We ran r²SCAN on Cr3FeN2 (P4/nmm, tetragonal) and found that its volume of the conventional unit cell is 121.2 Å³ and its number of atoms in the cell is 12. When Cd5Pb2Se7 (R3m) is calculated with r²SCAN, the volume of the conventional unit cell (hexagonal axes) is 1328 Å³ and the number of atoms in the cell is 42. When TaAu3 (P4/mmm) is calculated with GGA-PBEsol, the unit-cell volume is 68.04 Å³ and the number of formula units Z is 1. We ran r²SCAN on CeGe24O72Si11 (P2, monoclinic) and found that its conventional cell volume (108 atoms) is 1644 Å³. When AlGaHfMgO6 (R3, rhombohedral) is calculated with GGA-PBEsol, the volume of the conventional unit cell (hexagonal axes) is 303.4 Å³ and the number of atoms in the cell is 30. We ran MS1 on Al3BCr8 (P422, tetragonal) and found that its unit cell volume is 142.3 Å³ and its number of formula units Z is 1. When HfSi4Ti3 (Pm, monoclinic) is calculated with vdW-DF-cx, the conventional cell volume is 122.8 Å³, the number of formula units Z is 1 and the volume per atom is 15.35 Å³. When MoNa4O8W (F-43m, cubic) is calculated with WC, the cell volume V is 763.8 Å³ and the number of formula units Z is 4. We ran vdW-DF3-opt2 on CaAl2S4 (R-3m) and found that its unit cell volume (hexagonal axes, Z = 3) is 465.3 Å³ and its volume per atom is 22.16 Å³. When Fe2V2W (R-3m, rhombohedral) is calculated with GGA-PBEsol, the volume of the conventional unit cell (hexagonal axes, Z = 3) is 186.4 Å³ and the volume per atom is 12.42 Å³. When CaO6Pb2W (I4/m, tetragonal) is calculated with r²SCAN, the cell volume (Z = 2) is 281.4 Å³ and the volume per atom is 14.07 Å³. We ran PBE+U on CaF10V2 (C2, monoclinic) and found that its unit cell volume is 419.1 Å³, its number of atoms in the cell is 26 and its volume per atom is 16.12 Å³. When Sc4NCl6 (Pbam) is calculated with r²SCAN+rVV10, the unit cell volume (22 atoms) is 476.5 Å³. When Br2Cl4Hf3 (P3m1, trigonal) is calculated with r²SCAN+D3(BJ), the unit cell volume (Z = 1) is 199.5 Å³ and the volume per atom is 22.17 Å³. When Al3AsGaN3 (P3m1, trigonal) is calculated with r²SCAN, the volume of the conventional unit cell is 105.3 Å³ and the number of atoms in the cell is 8. We ran Stillinger-Weber (force field) on Cd4HgS3Te2 (R3m, rhombohedral) and found that its conventional cell volume (hexagonal axes) is 846.8 Å³ and its number of formula units Z is 3. When Ba3Cu2Ga (C2/m, monoclinic) is calculated with r²SCAN, the cell volume is 906.5 Å³, the number of atoms in the cell is 24 and the volume per atom is 37.77 Å³. When KMgRbSnTe4 (I222, orthorhombic) is calculated with GGA-PBEsol, the volume of the unit cell is 542.8 Å³ and the number of atoms in the cell is 16. When BrClGa2 (Amm2, orthorhombic) is calculated with r²SCAN+D3(BJ) (remark: doubtful: it relaxed to a cell whose proportions differ from the given one's by over 8%), the unit cell volume is 219.3 Å³ and the number of atoms in the cell is 8. We ran r²SCAN on CaSc2Si2 (Cmce, orthorhombic) and found that its unit cell volume is 1733 Å³, its number of formula units Z is 16 and its volume per atom is 21.66 Å³. We ran r²SCAN on Ca3Ga4Ge6 (C2/m, monoclinic) and found that its unit cell volume (Z = 4) is 1107 Å³. When AlMg3Ni2 (Fd-3m, cubic) is calculated with r²SCAN, the conventional cell volume is 1493 Å³, the number of formula units Z is 16 and the volume per atom is 15.55 Å³. We ran PET-OMAD-S (machine-learned potential) on Ga2Al3As5 (Imm2) and found that its unit cell volume is 456.8 Å³ and its number of atoms in the cell is 20. We ran MACE-MPA-0 (machine-learned potential) on Al4Cu3Ni (P4/mmm, tetragonal) and found that its unit cell volume is 102.3 Å³ and its number of formula units Z is 1. We ran r²SCAN+D3(BJ)-ATM on Mg3YZn3 (P63/m, hexagonal) and found that its volume of the unit cell (Z = 2) is 274.7 Å³ and its volume per atom is 19.62 Å³. When BaCr2O4 (Pmmn, orthorhombic) is calculated with r²SCAN+U, the unit cell volume (28 atoms) is 377.4 Å³. We ran r²SCAN on As2GaIn3Sb2 (Cm, monoclinic) and found that its cell volume V is 482.2 Å³ and its number of formula units Z is 2. We ran r²SCAN on GaN2Nb (P3m1, trigonal) and found that its volume of the conventional unit cell is 49.95 Å³ and its number of formula units Z is 1. When Bi2Ni (C2/m, monoclinic) is calculated with SG4, the volume of the unit cell is 273.5 Å³ and the number of atoms in the cell is 12. When CdGa4P4Se (R3m, rhombohedral) is calculated with GGA-PBEsol, the cell volume (hexagonal axes) is 642.5 Å³ and the number of formula units Z is 3. We ran r²SCAN+rVV10 on MnFePt2Ni8 (C2/m) and found that its cell volume V is 280.1 Å³, its number of formula units Z is 2 and its volume per atom is 11.67 Å³. When barium triselenide (BaSe3) (Pc, monoclinic) is calculated with PET-OMAD-S (machine-learned potential) (remark: doubtful), the conventional cell volume (Z = 2) is 240.0 Å³.